Simulation summary

| crystal | symmetry | system | functional | remark | result |
|---|---|---|---|---|---|
| ZnZr4N2S | No. 187 | - | DFT-r2SCAN | - | mean atomic volume 15.6 Å^3/atom |
| TaMn3S8 | No. 166 | - | r2SCAN+rVV10 | doubtful: the cell and its end members may not have kept one structure | MnS2–TaS2 mixing energy (R-3m endmembers as reference) 21.00 meV/atom |
| CsTmZnTe3 | No. 63 | Li atom occupying a Zn lattice site, growth conditions giving the lowest defect formation energy | r2SCAN+rVV10 with HSE06 band edges | - | ΔHf (EF = E_VBM + Eg/2) -0.46 eV |
| SrAgIn2 | No. 160 | - | DFT-r2SCAN | - | Im ε_inter at ħω = 0.5 eV 28; Im ε_inter at ħω = 0.75 eV 28; Im ε_inter at ħω = 1 eV 24; Im ε_inter at ħω = 1.25 eV 20; Im ε_inter at ħω = 1.5 eV 22; Im ε_inter at ħω = 2 eV 12 |
| SrAg3Ge | I4mm | - | DFT-r2SCAN | - | Im ε_inter at ħω = 3 eV 9.3; Im ε_inter at ħω = 5 eV 4.2 |
| Ca2AgScTe4 | No. 10 | - | r2SCAN+rVV10 shifted to the HSE06 gap | - | RI at 589 nm (vibration direction 42° from a) 3.46; b-axis refractive index at 589 nm 3.60; n at 589 nm along the indicatrix axis 23° from the crystallographic c axis 4.55 |
| LaPdAu2Zn2 | No. 65 | - | DFT-r2SCAN | - | plasma energy 5.55 eV; vF,rms 6.75 ×10⁵ m/s; product of electrical resistivity ρ and carrier mean free path λ 11.4 ×10⁻¹⁶ Ω m²; plasma frequency along the direction where it is lowest 4.55 eV; max. plasma freq. 6.55 eV; figure of merit ρλ along the optimal transport axis 9.14 ×10⁻¹⁶ Ω m² |
| TiCu2Al | Fm-3m | -3% uniaxial strain along [110] | HISS | - | minimum optical phonon frequency ω_min at the Γ point (imaginary modes negative) 147.8 cm^-1 |
| alpha-silicon nitride | No. 159 | Si self-interstitial, growth conditions giving the lowest defect formation energy | r2SCAN with HSE06 band edges | - | formation energy at the VBM for charge state -2 14.82 eV; formation energy at the VBM for charge state -3 21.02 eV; formation energy at the VBM for charge state -4 27.04 eV |
| Ge5Si4C | R3m | (11-20) surface, 3.8 Å film | DFT-PBEsol | - | computed lowest direct band-gap energy E_dir 0.273 eV |
| filled skutterudite LaRu4As12 | Im-3 | - | DFT-r2SCAN | - | Vzz(La) 0.00 ×10²¹ V/m²; Vzz(Ru) 6.00 ×10²¹ V/m²; Ru-site field-gradient asymmetry parameter 0.00; Ru quadrupolar coupling constant CQ (absolute value) 66.8 MHz; position of the highest-frequency peak in the ruthenium NQR spectrum 20.0 MHz; Vzz(As) -14.3 ×10²¹ V/m² |
| CoNiTe2O2 | No. 99 | (001)-plane biaxial strain: +2.4%, cell clamped out of plane | LDA+U | - | net magnetization 0.67 μ_B/atom |
| BaIn2O4(011) surface | No. 14 | O (out of BaIn2O2) termination above BaIn2O (out of BaIn2O2) and 2 O, from the bulk band edges | DFT-HSE06 | - | E_vac − E_VBM 5.96 eV |
| GaSe2 | No. 6 | - | r2SCAN+rVV10 | - | electron band mass 0.28 m_0 |
| Ba4CoOs2O12 | R-3m | - | r2SCAN+U | - | nearest-neighbour Os–O distance 1.84 Å; nearest-neighbour Co–O distance 2.11 Å; nearest-neighbour Ba–O distance 2.81 Å |
| MgBeSn2As4 | I-4 | Al on Be's site | DD-RSH-CAM | - | (1+/0) charge transition level above the VBM 1.33 eV; (1+/0) charge transition level below the CBM 0.01 eV |
| Ga2NbPO8 | No. 81 | - | DFT-PBEsol | doubtful | directional harmonic mean hole mass ⟨1/mh*⟩⁻¹ 5.674 m_0 |
| ScHfP | No. 129 | - | PET-OMAD-S (machine-learned potential) | - | GH 58.25 GPa; VRH Young's modulus 149.6 GPa; C11 154.9 GPa; C12 110.3 GPa; C13 67.51 GPa; C33 242.6 GPa |
| Sr6P3N | No. 148 | - | r2SCAN+rVV10 | - | computed direct band gap deformation potential ∂Eg,dir/∂ln V 1.64 eV; bulk modulus under hydrostatic loading 31.5 GPa |
| Ba(O2)F | No. 8 | - | DFT-HSE06 | - | max abs(m) in O atomic spheres 0.35 μ_B |
| Ga(NH3)3F3 | No. 14 | - | r2SCAN+rVV10 | - | ⟨q_Bader⟩(Ga) 2.02 e; ⟨q_Bader⟩(N) -1.24 e; ⟨q_Bader⟩(H) 0.46 e; ⟨q_Bader⟩(F) -0.81 e |
| YFe3Al9 | C2/m | (010) surface | DFT-r2SCAN | - | surface formation energy 1.61 J/m² |
| KNpSn2Cl8 | No. 2 | - | r2SCAN+U | - | formation energy relative to the convex hull 53 meV/atom; ρ 3.42 g/cm³ |
| SrGa2As2O7 | R32 | - | HSE06, of the electrons alone, at long wavelengths | - | birefringence magnitude 0.102; n 1.714 |